Computed values

1. C6H14N2O10 [P-1]: r2SCAN+rVV10 nearest neighbours (H–O) 0.97 Å, nearest neighbours (C–H) 1.09 Å, nearest neighbours (O–N) 1.22 Å
2. PbNiPdO4 [Imma]: r2SCAN+U field gradient Vzz (Pb) 13.2 ×10²¹ V/m², field gradient's asymmetry (Pb) 0.01, field gradient Vzz (Ni) -1.41 ×10²¹ V/m², field gradient's asymmetry (Ni) 0.10, quadrupole coupling size (Ni) 5.53 MHz, highest NQR line (Ni) 2.77 MHz
3. Ni3SnTe4 [P63/mmc]: r2SCAN+rVV10 volume 21.4 Å³/atom
4. Ni15ZnSi4 [P4/mmm]: r²SCAN plasma frequency 2.21 eV, rms Fermi velocity 1.93 ×10⁵ m/s, resistivity times mean free path 23.5 ×10⁻¹⁶ Ω m², lowest plasma frequency 1.67 eV, highest plasma frequency 2.44 eV, resistivity times mean free path along best axis 19.1 ×10⁻¹⁶ Ω m²
5. Sc4MgRu3 [P4/mmm]: r²SCAN field gradient Vzz (Mg) -0.37 ×10²¹ V/m², field gradient's asymmetry (Mg) 0.00, quadrupole coupling size (Mg) 1.79 MHz, highest NQR line (Mg) 0.536 MHz
6. Pt5Zn [Cmmm]: r²SCAN calculated band gap with spin-orbit coupling 0.00 eV
7. MnAl2O4 [Imma], at 300 K: r2SCAN+U median free path (heat carriers) 76 nm, median speed (heat carriers) 4.6 km/s, median lifetime (heat carriers) 14 ps
8. CuPt2F12 [P-1]: r2SCAN+rVV10 bulk over shear modulus 1.82, longitudinal sound speed 3.21 km/s, transverse sound speed 1.81 km/s, mean sound speed 2.01 km/s, Debye temperature 262 K, minimum lattice thermal conductivity 0.73 W/(m K)
9. V5Mn6Al [Immm]: r²SCAN magnetisation 0.30 T, spin polarisation at Fermi level 58 %
10. Ca2Pd4Sn3Bi [P-4m2]: r²SCAN colour CIELAB (L*) 82, colour CIELAB (a*) 1, colour CIELAB (b*) 26, colour CIELAB (C*) 26
11. Cs2Ba2NpO6 [C2/m]: r²SCAN formation energy -2.73 eV/atom
12. antiperovskite Sr3PbO, -1% biaxial strain parallel to (110): HISS+SOC (remark: doubtful: the k-points may have missed a band edge, or a crossing of bands) calculated band gap 0.16 eV
13. Mg2YBiO6 [R3]: PET-OMat-S (machine-learned potential) lowest optical phonon at the zone centre (negative if imaginary) 157.8 cm⁻¹
14. NbGe2 on AlN(0001): r2SCAN with HSE06 band edges (remark: this method failed its lab check) electron barrier 2.54 eV, hole barrier 3.07 eV
15. AcTlSe2 [R-3m], (11-20) slab, film thickness 6.8 Å: sX-LDA calculated band gap 1.08 eV
16. Ba2Au5Sn3 [Ibam]: r²SCAN formation energy -0.61 eV/atom
17. MgBiSbF12 [P1], +1.5% biaxial strain in the (001) plane: r2SCAN+D3(BJ) lowest optical phonon at the zone centre (negative if imaginary) 72.13 cm⁻¹
18. antiperovskite Fe3ZnC: HSE volume 11.8 Å³/atom
19. Bi3Sb3F22 [P1]: HSE calculated least direct gap 5.51 eV, calculated band gap with spin-orbit coupling 4.98 eV, energy above competing phases -8 meV/atom
20. L21 Co2FeAl(111)/hexagonal molybdenum diselenide (0001) interface: r2SCAN+rVV10 with HSE06 band edges (remark: this method failed a lab check: a barrier's change between two metals on one substrate) electron barrier 0.57 eV, hole barrier 0.83 eV
21. Sr6GeO8 [Fm-3m]: r²SCAN electron Frohlich coupling 2.13, electron polaron binding 131 meV, electron polaron mass 0.61 m_e, hole Frohlich coupling 4.67, hole polaron binding 298 meV
22. Y2NiRhGa4 [Amm2]: r²SCAN wavelength (dip in reflectance) 720 nm, reflectance (dip in reflectance) 53 %
23. SnGe4C [I-4m2], external pressure of 3 GPa: mBEEF calculated band gap 0.00 eV
24. silver gallium telluride (AgGaTe2) [I-42d]: r²SCAN density 5.85 g/cm³, energy above competing phases -40 meV/atom, cohesive energy 2.90 eV/atom [observed: density 5.96 g/cm³ (chalcopyrite), cohesive energy 2.81 eV per atom (heat of atomization)]
25. calcium gluconate (C12H22CaO14) [C2]: r2SCAN+rVV10 exfoliation energy 20.2 meV/Å², exfoliation energy 18 meV/atom, layer ionisation energy 6.17 eV, layer electron affinity 0.80 eV
26. ScIn2AlO6 [R3]: r²SCAN static dielectric constant 14.2
27. Sc4SnBiTe2 [P2/m]: r2SCAN+rVV10 mean Bader basin volume (Sc) 12.6 Å³, mean Bader basin volume (Sn) 38.3 Å³, mean Bader basin volume (Bi) 39.5 Å³, mean Bader basin volume (Te) 38.8 Å³
28. ScPt2Ga [I-4m2]: GGA-PBEsol (remark: without LO-TO splitting) highest zone-center phonon 268 cm-1
29. C13H19Cl2NO [P-1]: r2SCAN+rVV10 energy above hull 141 meV/atom, cohesive energy 4.52 eV/atom, density 1.37 g/cm³
30. Ni2AgAl3 [Cmmm]: r²SCAN formation energy -0.40 eV/atom
31. WHBr6 [P-1]: r2SCAN+U+rVV10 sizes of spin moments (with spin-orbit coupling, W) 0.70 μB
32. P4/mbm Nb3B2(100) on P3221 SiO2(10-10): r2SCAN+rVV10 shortest distance across 1.92 Å